Simulation summary

WNiP (P-62m) by DFT (r2SCAN) -> wavelength of the reflectance dip 580 nm, reflectivity at the dip 45 %